First-principles data

## NbMn4Al (space group F-43m)
DFT (r2SCAN) results
average volume per atom: 13.4 Å³/atom

## Ba2SrThTe7 (space group Imm2)
hybrid DFT (HSE06) results
average volume per atom: 37.9 Å³/atom